Simulation summary

Crystal & Symmetry & Case & measured & Method & Remark & Result \\
\hline
(NH$_{4}$)$_{2}$CrO$_{4}$ & #12 & - & density 1.89 g/cm³ (monoclinic) & r2SCAN+rVV10 & - & energy above hull (E$_{hull}$) 95 meV atom⁻¹; cohesive energy 3.86 eV atom⁻¹; crystal density 1.99 g/cm³ \\
cubic GaN(111)A grown on ZnO(0001)B & - & - & - & r2SCAN+rVV10 & - & work per unit area to separate the interface into two free surfaces 4.55 J m⁻²; shortest nearest-neighbor distance across the interface 1.90 angstrom \\
FrGdW2O8 & C2/c & - & - & r2SCAN+U shifted to the HSE06 gap & - & long-wavelength index of refraction 2.11; high-frequency dielectric constant ε$_{∞}$ 4.46; n(589 nm) 2.16; zero-frequency electronic birefringence Δn(0) 0.055; Δn at 589 nm 0.060; Abbe no. 30 \\
CaSc$_{2}$S$_{4}$ & #62 & Tb$_{\mathrm{Ca}}$ & - & HSE06 & 4f levels left out & (+/0) defect level above the top of the valence band 2.24 eV; (+/0) defect level below the bottom of the conduction band 0.03 eV \\
Sc$_{3}$(SeO$_{3}$)$_{4}$F & #173 & - & - & r2SCAN with spin–orbit coupling & - & E$_{g}$ (r2SCAN+SOC) 4.60 eV \\
rock-salt scandium monophosphide & #225 & - & - & r2SCAN & - & electronic DOS in a window of about ±0.2 eV centered on the Fermi energy 0.102 states/eV per atom; Hill shear modulus 70.11 GPa; Young's modulus (Voigt–Reuss–Hill average) 171.2 GPa; C$_{11}$ 228.1 GPa; C$_{12}$ 39.63 GPa; C$_{44}$ 57.44 GPa \\
Ga$_{2}$Al$_{6}$N$_{6}$AsP & #8 & +3% [100] uniaxial strain, lateral dimensions fixed & - & r2SCAN & - & elastic strain energy 10.62 meV atom⁻¹; σ$_{uniaxial}$ (tensile > 0) 8.789 GPa \\
PbFCl-type neodymium oxide chloride & - & Zr$_{\mathrm{Nd}}$ & - & r2SCAN with HSE06 band edges & - & number of unpaired non-4f electrons (q = +1) 0.00; number of unpaired non-4f electrons (q = 0) 1 \\
Sr$_{3}$Mg$_{2}$Cu$_{2}$As$_{4}$ & #164 & Pm$_{\mathrm{Sr}}$, Wyckoff site 1a, x = 0, y = 0, z = 0 & - & r2SCAN with HSE06 band edges & 4f levels left out & (+/0) defect level above the top of the valence band 0.66 eV; (+/0) defect level below the bottom of the conduction band 0.34 eV; (0/-) defect level above the top of the valence band 0.93 eV; (0/-) defect level below the bottom of the conduction band 0.07 eV \\
MoPt$_{2}$Cu & #123 & - & - & r2SCAN & - & d$_{NN}$(Pt–Cu) 2.67 angstrom; d$_{NN}$(Mo–Pt) 2.74 angstrom \\
Au$_{2}$MnGe & #51 & - & - & r2SCAN & - & n(Au 5d) per atom summed over filled states 9.7; centre of gravity of the occupied Au 5d states with respect to the Fermi energy -5.10 eV; n(Mn 3d) per atom summed over filled states 5.5; centre of gravity of the occupied Mn 3d states with respect to the Fermi energy -3.47 eV; n(Ge 4s) per atom summed over filled states 1.7; centre of gravity of the occupied Ge 4s states with respect to the Fermi energy -8.65 eV \\
CCl$_{3}$F$_{3}$Ge & #12 & - & - & HSE06+D3 & doubtful & conduction-band effective mass 2.33 m_e \\
MnIn$_{2}$SeS$_{3}$ & #1 & at a temperature of 600 K & - & r2SCAN+rVV10 & - & phonon thermal conductivity (κ$_{ph}$) 2.4 W/m·K; isotopically pure κ$_{ph}$ 2.4 W/m·K; κ$_{L}$ at 100 nm grain size 1.6 W/m·K; phonon thermal diffusivity 1.5 mm²/s; C$_{V}$ per unit volume 1.60 MJ/(m³ K); heat-capacity-weighted phonon–phonon linewidth in per cent of frequency 3.4 \\
RhTe$_{2}$S$_{6}$ & #12 & - & - & r2SCAN+rVV10 & - & incompressibility 34 GPa \\
ordered Cs$_{1.5}$K$_{0.5}$SeO$_{3}$ & #164 & - & - & r2SCAN & - & K-site V$_{zz}$ -0.25 ×10²¹ V/m²; η$_{Q}$(K) 0.00; magnitude of the K quadrupole coupling constant 0.358 MHz; highest nuclear quadrupole resonance frequency of potassium 0.179 MHz; Se-site V$_{zz}$ -32.2 ×10²¹ V/m²; η$_{Q}$(Se) 0.00 \\
YPdCu$_{2}$Ga$_{4}$ & #166 & - & - & r2SCAN & - & n(Y 4d) per atom summed over filled states 2.1; centre of gravity of the occupied Y 4d states with respect to the Fermi energy -2.25 eV; n(Pd 4d) per atom summed over filled states 9.3; centre of gravity of the occupied Pd 4d states with respect to the Fermi energy -3.73 eV; n(Cu 3d) per atom summed over filled states 9.7; centre of gravity of the occupied Cu 3d states with respect to the Fermi energy -3.53 eV \\
Ti2Ni4Pd5Al & P4/mmm & - & - & r2SCAN & - & crystal density 9.35 g/cm³; energy above the lowest-energy combination of other phases 48 meV atom⁻¹; cohesive energy 4.87 eV atom⁻¹; Fermi-level density of states 0.35 per eV per atom \\
TiO2 & Pbcn & - & TiO2 (rutile, P42/mnm): highest zone-centre phonon 826 cm⁻¹ (Raman-active B2g mode) & r2SCANh & without LO-TO splitting & highest phonon wavenumber at q = 0 (without LO–TO splitting) 839 cm-1 \\
Na2HfTe3O12 & R-3m & - & - & r2SCAN & - & energy above hull (E$_{hull}$) 29 meV atom⁻¹; cohesive energy 4.41 eV atom⁻¹; crystal density 4.87 g/cm³; formation enthalpy with spin-orbit coupling -1.653 eV atom⁻¹ \\
Al$_{8}$PNAs$_{2}$Bi$_{2}$Sb$_{2}$ & #6 & - & - & r2SCAN & - & average volume per atom 25.1 A^3/atom \\
ZnGaAlO$_{4}$ & #74 & - & - & r2SCAN & - & maximum polar LO phonon wavenumber 759 cm-1 \\
CaRhSb2 & P4/nmm & (100) surface, 4.3 Å film & - & PET-OMAD-S (machine-learned potential) & - & surface energy γ 0.72 J m⁻² \\
TaCoP2 & Pnma & - & - & r2SCAN & - & real relative permittivity (n² − k²) at 633 nm 9.7; imaginary part of the dielectric constant at a wavelength of 633 nm 16 \\
CaIr$_{2}$Zn$_{9}$ & #141 & - & - & r2SCAN & - & ⟨V$_{Bader}$⟩(Ca) 14.4 Å3; ⟨V$_{Bader}$⟩(Ir) 22.1 Å3; ⟨V$_{Bader}$⟩(Zn) 14.4 Å3 \\
cubic potassium metaaluminate(311) & - & - & - & r2SCAN & perhaps lowered by a distortion & surface energy γ 1.15 J m⁻² \\
SrPdSn2Si & I4mm & - & - & optB86b-vdW & - & formation energy -0.57 eV atom⁻¹ \\
GdFeO₃ & Pnma & - & saturation magnetisation 0.00942 T (orthoferrite (perovskite), 298 K, weak net moment of canted antiferromagnet) & r2SCAN & the magnetic order is undecided & maximum local magnetic moment 6.85 μ_B; magnetisation μ$_{0M}$ 0.00 T; FM stabilisation energy against the most favourable competing order -150 meV per magnetic atom \\
La$_{2}$RhPt$_{3}$Al$_{4}$ & #115 & - & - & r2SCAN & - & single-crystal elastic constant C11 164 GPa; single-crystal elastic constant C12 111 GPa; single-crystal elastic constant C13 107 GPa; single-crystal elastic constant C33 164 GPa; single-crystal elastic constant C44 47.6 GPa; single-crystal elastic constant C66 27.3 GPa \\
CaAu2Zn10 & Fmmm & - & - & r2SCAN & - & ⟨V$_{Bader}$⟩(Ca) 14.0 Å3; ⟨V$_{Bader}$⟩(Au) 21.3 Å3; ⟨V$_{Bader}$⟩(Zn) 15.5 Å3 \\
ordered Mg$_{2}$Sn$_{0.5}$Ge$_{0.5}$ & #166 & recoil-free γ-ray resonance absorption by tin-119 & - & r2SCAN & - & Sn isomer shift δ (vs. CaSnO$_{3}$ or SnO$_{2}$) 1.70 mm/s; ΔE$_{Q}$(Sn) -0.30 mm/s; Sn-site V$_{zz}$ 3.58 ×10²¹ V/m²; η$_{Q}$(Sn) 0.00 \\
Pd$_{6}$SnB$_{2}$ & #12 & - & - & r2SCAN & - & real relative permittivity (n² − k²) at 633 nm -2.9; imaginary part of the dielectric constant at a wavelength of 633 nm 13 \\
Ge$_{3}$Ir$_{2}$Te$_{3}$ & #148 & temperature: 300, bands: hse06, carriers: holes, doping: 19 & - & strained cells' levels (r2SCAN, without spin-orbit coupling) & - & deformation potential E$_{def}$ of the valence band 2.7 eV \\